Computed values

orthorhombic Sr₂Ni₉Zn (Cmmm, no. 65) was studied in r2SCAN, where its conventional cell volume (Z = 2) equals 346.1 Å³. cubic AgAl₄BS₈ (F4̄3m, no. 216) was studied in r2SCAN, where its conventional cell volume (56 atoms) equals 977.2 Å³ and its volume per atom equals 17.45 Å³.